First-principles data

| compound | space group | method | total spin magnetisation (μ₀M_spin) [T] |
|---|---|---|---|
| tetragonal Hf3VPd12 | P4/mmm, tetragonal | r2SCAN + spin-orbit coupling | 0.09 |
| orthorhombic VFe14Co | Cmmm, orthorhombic | r2SCAN + spin-orbit coupling | 2.20 |
| Mg2MnSnO6 | R3 | r2SCAN + spin-orbit coupling | 0.34 |
| rhombohedral Cu2Mn3TiS8 | R-3m, rhombohedral | r2SCAN + spin-orbit coupling | 0.52 |
| hexagonal Co13Rh3 | P-6m2, hexagonal | r2SCAN + spin-orbit coupling | 1.72 |
| monoclinic Ni8RhPt2 | C2/m, monoclinic | r2SCAN + spin-orbit coupling | 0.73 |
| trigonal MgCr2S4 | P-3m1, trigonal | r2SCAN + spin-orbit coupling | 0.57 |
| tetragonal CoPt2 | I4/mmm, tetragonal | r2SCAN + spin-orbit coupling | 0.77 |
| orthorhombic FeCu6Zn5 | Cmmm, orthorhombic | r2SCAN + spin-orbit coupling | 0.25 |
| rhombohedral Mg2Co3Zn | R-3m, rhombohedral | r2SCAN + spin-orbit coupling | 0.57 |
| HfTiAu4 | P4/mmm | r2SCAN + spin-orbit coupling | 0.07 |
| Fe3TeO8 | P2 | r2SCAN + spin-orbit coupling | 0.37 |